Simulation summary

Ta2OsIrSnSb in R3m; r²SCAN+rVV10; unit cell volume (hexagonal axes) 353.7 Å³; number of formula units Z 3; volume per atom 19.65 Å³
Cs2HgTiF6 in Fm-3m; r²SCAN+rVV10; unit cell volume 852.8 Å³; number of atoms in the cell 40; volume per atom 21.32 Å³
NiTiO3 in P1; r²SCAN+U; unit cell volume 155.4 Å³; number of formula units Z 3
Mo2PtAg in Pmm2; MACE-MPA-0 (machine-learned potential); unit cell volume 63.26 Å³; number of atoms in the cell 4
LaIn2BiTe3S in Pm; DFT (r2SCAN); unit cell volume (Z = 1) 278.4 Å³; volume per atom 34.80 Å³
Sr4PtAu in P-1; DFT (r2SCAN); unit cell volume (6 atoms) 245.3 Å³
Dy3GaO6 in Cmc21; DFT-PBE; unit cell volume 541.6 Å³; number of atoms in the cell 40
CaAs2 in P21/m; DFT-PBEsol; unit cell volume 132.0 Å³; number of formula units Z 2
Ca2ZnSi2O7 in P-421m; DFT (r2SCAN); unit cell volume 304.3 Å³; number of formula units Z 2
Ca4ClF3At4 in I-42m; HSE06+D3; unit cell volume 670.5 Å³; number of atoms in the cell 24
MgS2O7 in P1; hybrid DFT (HSE06); unit cell volume 134.0 Å³; number of formula units Z 1
Y4ZnSe3 in Pm-3m; DFT (r2SCAN); unit cell volume 194.1 Å³; number of formula units Z 1
CaSe in P63/mmc; SevenNet-0 (machine-learned potential); unit cell volume (4 atoms) 107.4 Å³
Sr2HgSn in Fm-3m; r²SCAN+rVV10; unit cell volume (16 atoms) 512.0 Å³
chalcopyrite AgAlTe2; DFT (r2SCAN); unit cell volume 490.8 Å³; number of atoms in the cell 16
Au2HfS3 in P-1; r²SCAN+rVV10; unit cell volume 268.6 Å³; number of formula units Z 2
CdReCO6 in P-1; DFT (r2SCAN); unit cell volume 289.3 Å³; number of formula units Z 2
V2In3 in C2/m; hybrid DFT (HSE06); unit cell volume 190.8 Å³; number of formula units Z 2
VNiSi in F-43m; DFT (r2SCAN); unit cell volume 161.7 Å³; number of formula units Z 4; volume per atom 13.47 Å³
ZrNi4Zn in F-43m; MACE-MPA-0 (machine-learned potential); unit cell volume (24 atoms) 314.0 Å³
Sc4Ru3Ga in R-3m; DFT (r2SCAN); unit cell volume (hexagonal axes, Z = 3) 402.7 Å³
Bi2O2Se in I4/mmm; DFT-PBEsol; unit cell volume (10 atoms) 182.3 Å³
Na2SrO2 in Fdd2; r²SCANh; unit cell volume (40 atoms) 677.6 Å³
Sr2LaTaO6 in R-3; DFT (r2SCAN); unit cell volume (hexagonal axes) 457.4 Å³; number of atoms in the cell 30